Computed values

Crystal & Symmetry & Functional & Result \\
\hline
IrMn$_3$ & P6$_3$/mmc & CHGNet 0.3.0 (machine-learned potential) & conventional cell volume 94.56 Å³; number of atoms in the cell 8 \\
Al$_3$RhS$_6$ & R-3 & HSE06 & conventional cell volume (hexagonal axes, Z = 3) 521.8 Å³ \\